* triclinic Ge1 Ni10 Si1 [P-1, no. 2]: SevenNet-l3i5 (machine-learned potential) volume of the conventional unit cell 131.8 Å³, number of formula units Z 1
* tetragonal C2 Cr1 Mo1 V1 W1 [P4mm, no. 99]: DFT-r2SCAN volume of the conventional unit cell (Z = 1) 66.22 Å³
* zinc-blende PbTe: SevenNet-l3i5 (machine-learned potential) volume of the conventional unit cell (Z = 4) 389.9 Å³
* hexagonal ordered Ba$_{0.5}$Sr$_{0.5}$ZrO$_{3}$ [P-6m2, no. 187]: DFT-r2SCAN volume of the conventional unit cell 454.5 Å³, number of atoms in the cell 30
* tetragonal Al3 Co1 Rh2 [P4/mmm, no. 123]: DFT-r2SCAN volume of the conventional unit cell 75.72 Å³, number of atoms in the cell 6
* rhombohedral ordered Mg$_{0.8}$Zn$_{0.2}$S$_{0.6}$Se$_{0.4}$ [R3m, no. 160]: DFT-r2SCAN volume of the conventional unit cell (hexagonal axes) 702.1 Å³, number of atoms in the cell 30, volume per atom 23.40 Å³
* monoclinic Co1 La2 O6 V1 [P2$_{1}$/c, no. 14]: PBE+U volume of the conventional unit cell 249.2 Å³, number of formula units Z 2
* MgIn2SeSTe2 [P1]: r2SCAN+SOC volume of the conventional unit cell 222.5 Å³, number of formula units Z 1
* monoclinic ordered MnTe$_{0.375}$Se$_{0.625}$ [Cm, no. 8]: rVV10 (remark: not the ground state) volume of the conventional unit cell 713.1 Å³, number of atoms in the cell 32
* cubic Cu3 Li1 [Pm-3m, no. 221]: DFT-r2SCAN volume of the conventional unit cell (Z = 1) 46.40 Å³
* cubic Ag4 Ga3 Sc8 Sn1 [Pm-3m, no. 221]: DFT-r2SCAN volume of the conventional unit cell (Z = 1) 317.8 Å³
* orthorhombic O2 Rb1 V1 [Ima2, no. 46]: r2SCAN+U volume of the conventional unit cell (Z = 4) 278.6 Å³, volume per atom 17.41 Å³